Simulation summary

Calculations on Sr2CdGeN (space group #11) with HSE06 yield a unit cell volume of 251.5 Å³ and a number of formula units Z of 2. Calculations on K2SrSnCl6 (space group P4/mmm) with MACE-MPA-0 (machine-learned potential) yield a unit-cell volume of 357.6 Å³ and a number of formula units Z of 1. With r2SCAN, we obtain for YIr2Si2 (space group #139) a volume of the unit cell (10 atoms) of 163.9 Å³. With r2SCAN+D3(BJ), we obtain for CdMg3S2Se2 (space group Cmm2) a conventional cell volume (16 atoms) of 393.3 Å³ and a volume per atom of 24.58 Å³. Calculations on Ac2FeAlO6 (space group #225) with HSE06 yield a unit-cell volume (40 atoms) of 477.6 Å³. With HSE06+D3, we obtain for chalcopyrite CuAlSe2 a unit-cell volume of 335.7 Å³ and a number of formula units Z of 4. With MS-PBEl, we obtain for RbKBaSrBr6 (space group #146) a cell volume V (hexagonal axes) of 1338 Å³ and a number of formula units Z of 3. With GFN1-xTB (tight binding), we obtain for CuAu-ordered GaAlAs2 (space group P-4m2) a unit cell volume of 91.24 Å³ and a number of formula units Z of 1.